First-principles data

At the r2SCAN with HSE06 band edges level, substitutional C on the N site in CaGeMg₃N₄ (Cm, No. 8) (crystallographic site 2a located at 0.14, 0, 0.54) shows a ZPL energy for electron capture by the 0 charge state of 1.27 eV, a reorganisation energy λ for electron capture by a centre of charge 0 of 0.65 eV, a ⟨ħω⟩ (e⁻ capture, initial q = 0) of 62 meV, a lower bound on the electron–phonon coupling strength (Huang–Rhys S) for electron capture at defect charge 0 of 10.6, a classical nonradiative multiphonon (NMP) barrier for electron capture in charge state 0 of 0.15 eV and a free-to-bound emission peak (radiative electron capture, initial q = 0) of 0.62 eV.
According to DD-RSH-CAM, substitutional Ca on the Mo site in molybdenite (molybdenum disulfide) (P6₃/mmc, No. 194) (remark: further charges may be stable) has a zero-phonon transition energy for hole capture by the q = -2 defect of 0.80 eV, a lattice relaxation energy for hole capture by the -2 charge state of 0.03 eV, a PL peak position for radiative hole capture by the -2 charge state of 0.77 eV and a full width at half maximum of the emission band at 300 K for hole capture at charge -2 of 0.10 eV.
According to r2SCAN with HSE06 band edges, an Al vacancy defect in ordered In₀.₅Al₀.₅N (Pmc2₁, No. 26) has a ZPL energy for electron capture by the +3 charge state of 1.58 eV, a reorganisation energy λ for electron capture by a centre of charge +3 of 0.52 eV, a ⟨ħω⟩ (e⁻ capture, initial q = +3) of 76 meV, a classical nonradiative multiphonon (NMP) barrier for electron capture in charge state +3 of 0.54 eV, a free-to-bound emission peak (radiative electron capture, initial q = +3) of 1.06 eV and a luminescence band width at 300 K for capture of an electron by the defect with charge +3 of 0.49 eV.
At the r2SCAN+rVV10 with HSE06 band edges level, Te vacancy in MgBe2Te3 (Cc) (site 4a at 0.36 0.23 0.63) (remark: further charges may be stable) shows a ZPL energy for electron capture by the +1 charge state of 1.41 eV, a reorganisation energy λ for electron capture by a centre of charge +1 of 0.69 eV, a ⟨ħω⟩ (e⁻ capture, initial q = +1) of 20 meV, a lower bound on the electron–phonon coupling strength (Huang–Rhys S) for electron capture at defect charge +1 of 34.8, a classical nonradiative multiphonon (NMP) barrier for electron capture in charge state +1 of 0.18 eV and a free-to-bound emission peak (radiative electron capture, initial q = +1) of 0.71 eV.
According to r2SCAN+rVV10 with HSE06 band edges, substitutional N on the Se site in In₂SSe₂ (I4₁md, No. 109) has a zero-phonon transition energy for hole capture by the q = -1 defect of 1.18 eV, a lattice relaxation energy for hole capture by the -1 charge state of 0.58 eV, a mean phonon energy Eph for capture of a hole by the -1 charge state of 21 meV, a HR factor S, lower limit (h⁺ capture, charge state -1) of 27.1, a classical barrier for nonradiative hole capture in charge state -1 of 0.16 eV and a PL peak position for radiative hole capture by the -1 charge state of 0.60 eV.
According to r2SCAN with HSE06 band edges, substitutional F on the O site in Na₂O₇Sb₄ (C2/c, No. 15) (Wyckoff position 8f (0.14, 0.14, 0.49)) has a zero-phonon transition energy for hole capture by the q = -1 defect of 2.76 eV, a lattice relaxation energy for hole capture by the -1 charge state of 1.72 eV, a PL peak position for radiative hole capture by the -1 charge state of 1.04 eV and a full width at half maximum of the emission band at 300 K for hole capture at charge -1 of 0.74 eV.
According to r2SCAN with HSE06 band edges, an Al-on-Si antisite defect in α-AlLiO₆Si₂ has a ZPL energy for electron capture by the 0 charge state of 6.03 eV, a reorganisation energy λ for electron capture by a centre of charge 0 of 1.41 eV, a ⟨ħω⟩ (e⁻ capture, initial q = 0) of 79 meV, a lower bound on the electron–phonon coupling strength (Huang–Rhys S) for electron capture at defect charge 0 of 17.9, a classical nonradiative multiphonon (NMP) barrier for electron capture in charge state 0 of 3.77 eV and a free-to-bound emission peak (radiative electron capture, initial q = 0) of 4.62 eV.
At the r2SCAN with HSE06 band edges level, substitutional Be on the B site in B₆BrK₃O₁₀ (R3m, No. 160) (9b (0.25, 0.75, 0.34)) (remark: further charges may be stable) shows a ZPL energy for electron capture by the 0 charge state of 4.66 eV, a reorganisation energy λ for electron capture by a centre of charge 0 of 1.26 eV, a ⟨ħω⟩ (e⁻ capture, initial q = 0) of 122 meV, a lower bound on the electron–phonon coupling strength (Huang–Rhys S) for electron capture at defect charge 0 of 10.3, a classical nonradiative multiphonon (NMP) barrier for electron capture in charge state 0 of 2.31 eV and a free-to-bound emission peak (radiative electron capture, initial q = 0) of 3.41 eV.
According to r2SCAN+rVV10 with HSE06 band edges, substitutional Ba on the Cs site in cesium cadmium bromide (P6₃/mmc, No. 194) has a zero-phonon transition energy for hole capture by the q = 0 defect of 3.21 eV, a lattice relaxation energy for hole capture by the 0 charge state of 1.43 eV, a mean phonon energy Eph for capture of a hole by the 0 charge state of 12 meV, a HR factor S, lower limit (h⁺ capture, charge state 0) of 117.0, a classical barrier for nonradiative hole capture in charge state 0 of 0.55 eV and a PL peak position for radiative hole capture by the 0 charge state of 1.78 eV.
According to r2SCAN with HSE06 band edges, Si on Cu's site in monoclinic Cu2SiS3 (Cc) (site 4a at 0 0.09 0) (remark: further charges may be stable) has a zero-phonon transition energy for hole capture by the q = -1 defect of 1.43 eV, a lattice relaxation energy for hole capture by the -1 charge state of 0.59 eV, a mean phonon energy Eph for capture of a hole by the -1 charge state of 20 meV, a HR factor S, lower limit (h⁺ capture, charge state -1) of 28.9, a classical barrier for nonradiative hole capture in charge state -1 of 0.30 eV and a PL peak position for radiative hole capture by the -1 charge state of 0.84 eV.
At the r2SCAN with HSE06 band edges level, a P-on-Al antisite defect in ordered Ga₀.₂₅Al₀.₇₅P (P-43m, No. 215) shows a zero-phonon transition energy for hole capture by the q = +1 defect of 1.26 eV, a lattice relaxation energy for hole capture by the +1 charge state of 0.24 eV, a mean phonon energy Eph for capture of a hole by the +1 charge state of 41 meV, a HR factor S, lower limit (h⁺ capture, charge state +1) of 5.8, a classical barrier for nonradiative hole capture in charge state +1 of 1.10 eV and a PL peak position for radiative hole capture by the +1 charge state of 1.02 eV.
According to r2SCAN with HSE06 band edges, an O self-interstitial in titanium dioxide(B) (C2/m, No. 12) has a ZPL energy for electron capture by the +1 charge state of 2.76 eV, a reorganisation energy λ for electron capture by a centre of charge +1 of 1.61 eV, a free-to-bound emission peak (radiative electron capture, initial q = +1) of 1.15 eV and a luminescence band width at 300 K for capture of an electron by the defect with charge +1 of 0.84 eV.
According to r2SCAN with HSE06 band edges, substitutional Al on the Ge site in barium tetragermanate (P321, No. 150) (crystallographic site 1a located at 0, 0, 0) (remark: The perfect crystal gains by a distortion that a defect or a carrier set off in another calculation, so it is probably unstable at 0 K, and these numbers are for the undistorted form) has a ZPL energy for electron capture by the 0 charge state of 3.54 eV, a reorganisation energy λ for electron capture by a centre of charge 0 of 1.29 eV, a ⟨ħω⟩ (e⁻ capture, initial q = 0) of 59 meV, a lower bound on the electron–phonon coupling strength (Huang–Rhys S) for electron capture at defect charge 0 of 22.0, a classical nonradiative multiphonon (NMP) barrier for electron capture in charge state 0 of 0.97 eV and a free-to-bound emission peak (radiative electron capture, initial q = 0) of 2.24 eV.
According to r2SCAN with HSE06 band edges, a Ta vacancy defect in ordered LiTa₀.₁₂₅Nb₀.₈₇₅O₃ (R3, No. 146) (remark: further charges may be stable) has a zero-phonon transition energy for hole capture by the q = -1 defect of 2.58 eV and a lattice relaxation energy for hole capture by the -1 charge state of 1.84 eV.
According to r2SCAN with HSE06 band edges, an O self-interstitial in Ruddlesden–Popper Ba₃O₇Zr₂ (remark: further charges may be stable) has a ZPL energy for electron capture by the -1 charge state of 2.60 eV, a reorganisation energy λ for electron capture by a centre of charge -1 of 1.39 eV, a ⟨ħω⟩ (e⁻ capture, initial q = -1) of 47 meV, a lower bound on the electron–phonon coupling strength (Huang–Rhys S) for electron capture at defect charge -1 of 29.4, a classical nonradiative multiphonon (NMP) barrier for electron capture in charge state -1 of 0.26 eV and a free-to-bound emission peak (radiative electron capture, initial q = -1) of 1.21 eV.
At the r2SCAN with HSE06 band edges level, interstitial Si in Mg2SiSe4 (Pnma) (remark: further charges may be stable) shows a zero-phonon transition energy for hole capture by the q = +1 defect of 1.54 eV, a lattice relaxation energy for hole capture by the +1 charge state of 1.24 eV, a mean phonon energy Eph for capture of a hole by the +1 charge state of 15 meV, a HR factor S, lower limit (h⁺ capture, charge state +1) of 82.2 and a classical barrier for nonradiative hole capture in charge state +1 of 0.02 eV.
According to r2SCAN with HSE06 band edges, a Cu self-interstitial in rhombohedral β-copper(I) thiocyanate has a ZPL energy for electron capture by the +1 charge state of 1.75 eV, a reorganisation energy λ for electron capture by a centre of charge +1 of 0.59 eV, a free-to-bound emission peak (radiative electron capture, initial q = +1) of 1.16 eV and a luminescence band width at 300 K for capture of an electron by the defect with charge +1 of 0.45 eV.
According to r2SCAN+rVV10 with HSE06 band edges, substitutional I on the Te site in barium tritelluride (P-42₁m, No. 113) (Wyckoff 4e, x = 0.2, y = 0.7, z = 0.5) (remark: further charges may be stable) has a zero-phonon transition energy for hole capture by the q = 0 defect of 1.04 eV, a lattice relaxation energy for hole capture by the 0 charge state of 0.40 eV, a mean phonon energy Eph for capture of a hole by the 0 charge state of 8 meV, a HR factor S, lower limit (h⁺ capture, charge state 0) of 48.4, a classical barrier for nonradiative hole capture in charge state 0 of 0.26 eV and a PL peak position for radiative hole capture by the 0 charge state of 0.64 eV.
At the r2SCAN with HSE06 band edges level, the H interstitial in Ag₂F₆Hf (P-62m, No. 189) shows a zero-phonon transition energy for hole capture by the q = -1 defect of 3.01 eV, a lattice relaxation energy for hole capture by the -1 charge state of 1.13 eV, a mean phonon energy Eph for capture of a hole by the -1 charge state of 31 meV, a HR factor S, lower limit (h⁺ capture, charge state -1) of 36.4 and a PL peak position for radiative hole capture by the -1 charge state of 1.88 eV.
According to r2SCAN with HSE06 band edges, a S vacancy defect in ordered CuBSe₀.₅S₁.₅ (C2, No. 5) (multiplicity 4, Wyckoff letter c, fractional position 0.25, 0.77, 0.31) (remark: further charges may be stable) has a zero-phonon transition energy for hole capture by the q = -1 defect of 1.59 eV, a lattice relaxation energy for hole capture by the -1 charge state of 0.15 eV, a mean phonon energy Eph for capture of a hole by the -1 charge state of 49 meV, a HR factor S, lower limit (h⁺ capture, charge state -1) of 3.0, a classical barrier for nonradiative hole capture in charge state -1 of 3.56 eV and a PL peak position for radiative hole capture by the -1 charge state of 1.44 eV.
According to HSE06, substitutional Sn on the As site in monoclinic arsenic triselenide (Wyckoff 4e, x = 0.37, y = 0.2, z = 0.76) has a ZPL energy for electron capture by the 0 charge state of 1.23 eV, a reorganisation energy λ for electron capture by a centre of charge 0 of 0.42 eV, a ⟨ħω⟩ (e⁻ capture, initial q = 0) of 17 meV, a lower bound on the electron–phonon coupling strength (Huang–Rhys S) for electron capture at defect charge 0 of 24.6, a classical nonradiative multiphonon (NMP) barrier for electron capture in charge state 0 of 0.40 eV and a free-to-bound emission peak (radiative electron capture, initial q = 0) of 0.81 eV.
At the r2SCAN with HSE06 band edges level, N on O's site in CoBO3 (R-3c) shows a zero-phonon transition energy for hole capture by the q = -1 defect of 2.76 eV, a lattice relaxation energy for hole capture by the -1 charge state of 0.24 eV, a mean phonon energy Eph for capture of a hole by the -1 charge state of 122 meV, a HR factor S, lower limit (h⁺ capture, charge state -1) of 1.9, a classical barrier for nonradiative hole capture in charge state -1 of 6.74 eV and a PL peak position for radiative hole capture by the -1 charge state of 2.53 eV.
According to r2SCAN+rVV10 with HSE06 band edges, Cd vacancy in Mg2CdTe3 (Cc) has a ZPL energy for electron capture by the -1 charge state of 1.35 eV, a reorganisation energy λ for electron capture by a centre of charge -1 of 0.39 eV, a ⟨ħω⟩ (e⁻ capture, initial q = -1) of 20 meV, a lower bound on the electron–phonon coupling strength (Huang–Rhys S) for electron capture at defect charge -1 of 19.7, a classical nonradiative multiphonon (NMP) barrier for electron capture in charge state -1 of 0.58 eV and a free-to-bound emission peak (radiative electron capture, initial q = -1) of 0.96 eV.
According to r2SCAN with HSE06 band edges, As vacancy in RhAs2 (P21/c) (site 4e at 0.34 0.63 0.13) has a zero-phonon transition energy for hole capture by the q = -1 defect of 0.44 eV, a lattice relaxation energy for hole capture by the -1 charge state of 0.05 eV, a PL peak position for radiative hole capture by the -1 charge state of 0.39 eV and a full width at half maximum of the emission band at 300 K for hole capture at charge -1 of 0.12 eV.